Computed values

Task: estimate the PBEsol+DMFT result for ruthenium sesquisilicide (Ru2Si3) (P63/mmc, #194).
Answer: linear specific heat coefficient γ 6.320 mJ/(mol K²)

Task: estimate the PBEsol+DMFT result for ZrNi3B (Pm-3m).
Answer: linear specific heat coefficient γ 12.425 mJ/(mol K²)

Measurements on La2 O6 W1 (phase not stated) find a standard entropy of 192 J/(mol K).
Q: What does r²SCAN give for La2 O6 W1 (P212121, #19)?
A: The phonon entropy at 50 K is 18.9 J/(mol K), the phonon entropy at 100 K is 61.2 J/(mol K), the phonon entropy at 200 K is 140.4 J/(mol K), the phonon entropy at 298 K is 205.2 J/(mol K), the phonon entropy at 600 K is 342.0 J/(mol K) and the phonon entropy at 1000 K is 451.8 J/(mol K).

Q: What does PBEsol+DMFT give for FeB-type titanium monosilicide (TiSi) (Pnma, #62) (-0.8% (100) biaxial strain)?
A: The linear specific heat coefficient γ is 1.392 mJ/(mol K²).

Task: estimate the r²SCAN result for Ag1 Mg5 Rh2 (Pbam, #55).
Answer: E above hull 73 meV per atom, crystal binding energy relative to isolated atoms 3.09 eV/atom, DOS at the Fermi level 0.49 per eV per atom, band-structure Sommerfeld coefficient γ_band 9.28 mJ/(mol K²) and theoretical density 5.38 g cm⁻³

Task: estimate the r²SCAN result for Ag2 As1 Bi1 Se4 (Imma, #74).
Answer: E above hull 60 meV per atom, crystal binding energy relative to isolated atoms 2.80 eV/atom, DOS at the Fermi level 0.02 per eV per atom, band-structure Sommerfeld coefficient γ_band 0.40 mJ/(mol K²), theoretical density 7.28 g cm⁻³ and formation energy with SOC -0.146 eV/atom

Task: estimate the r²SCAN result for Mg5Al (P-62m).
Answer: E above hull 28 meV per atom, crystal binding energy relative to isolated atoms 2.00 eV/atom, DOS at the Fermi level 0.45 per eV per atom, band-structure Sommerfeld coefficient γ_band 6.36 mJ/(mol K²) and theoretical density 1.93 g cm⁻³

Task: estimate the r²SCAN result for C2 Ge1 Sb1 Sc4 (P-6m2, #187).
Answer: E above hull 18 meV per atom, crystal binding energy relative to isolated atoms 5.53 eV/atom, DOS at the Fermi level 0.30 per eV per atom, band-structure Sommerfeld coefficient γ_band 5.68 mJ/(mol K²), theoretical density 4.77 g cm⁻³ and formation energy with SOC -0.813 eV/atom

Task: estimate the PET-OMAD-S (machine-learned potential) result for Ni1 O2 Pd1 (I4122, #98).
Answer: mean linear thermal expansivity at 300 K 5.782 ppm/°C, mean Gruneisen parameter ⟨γ⟩ (300 K) 1.038, Cp at 300 K 75.88 J/(mol K) and S_298.15 74.52 J/(mol K)

Q: What does r²SCAN give for In1 Ir3 Ti2 (P4/mmm, #123)?
A: The E above hull is 46 meV per atom, the crystal binding energy relative to isolated atoms is 6.27 eV/atom, the DOS at the Fermi level is 0.51 per eV per atom, the band-structure Sommerfeld coefficient γ_band is 7.20 mJ/(mol K²), the theoretical density is 13.99 g cm⁻³ and the formation energy with SOC is -0.733 eV/atom.

Q: What does r²SCAN give for Ge2 Mg3 (P43212, #96)?
A: The E above hull is 184 meV per atom, the crystal binding energy relative to isolated atoms is 2.71 eV/atom, the DOS at the Fermi level is 0.25 per eV per atom, the band-structure Sommerfeld coefficient γ_band is 3.00 mJ/(mol K²) and the theoretical density is 3.69 g cm⁻³.

Task: estimate the r²SCAN result for MgAuZn2 (I-4m2).
Answer: E above hull 60 meV per atom, crystal binding energy relative to isolated atoms 2.28 eV/atom, DOS at the Fermi level 0.22 per eV per atom, band-structure Sommerfeld coefficient γ_band 2.08 mJ/(mol K²), theoretical density 9.20 g cm⁻³ and formation energy with SOC -0.268 eV/atom

Q: What does r2SCAN+rVV10 give for Be1 Na1 Te3 Ti1 (P21/m, #11)?
A: The E above hull is 55 meV per atom, the crystal binding energy relative to isolated atoms is 3.66 eV/atom, the DOS at the Fermi level is 0.15 per eV per atom, the band-structure Sommerfeld coefficient γ_band is 2.04 mJ/(mol K²), the theoretical density is 4.89 g cm⁻³ and the formation energy with SOC is -0.743 eV/atom.

Q: What does r²SCAN give for Ti4InC (Cmcm)?
A: The E above hull is 77 meV per atom, the crystal binding energy relative to isolated atoms is 5.25 eV/atom, the DOS at the Fermi level is 0.65 per eV per atom, the band-structure Sommerfeld coefficient γ_band is 9.18 mJ/(mol K²) and the theoretical density is 5.58 g cm⁻³.

Q: What does r²SCAN give for Li3BS3 (Pnma)?
A: The heat capacity Cv at 50 K is 25.2 J/(mol K), the heat capacity Cv at 100 K is 63.7 J/(mol K), the heat capacity Cv at 200 K is 116.9 J/(mol K), the heat capacity Cv at 298 K is 140.7 J/(mol K), the heat capacity Cv at 600 K is 163.8 J/(mol K) and the heat capacity Cv at 1000 K is 170.8 J/(mol K).

Task: estimate the r2SCAN+rVV10 result for Pt1 Se1 Tl1 (C2/m, #12).
Answer: E above hull 27 meV per atom, crystal binding energy relative to isolated atoms 4.09 eV/atom, DOS at the Fermi level 0.15 per eV per atom, band-structure Sommerfeld coefficient γ_band 1.05 mJ/(mol K²), theoretical density 10.75 g cm⁻³ and formation energy with SOC -0.325 eV/atom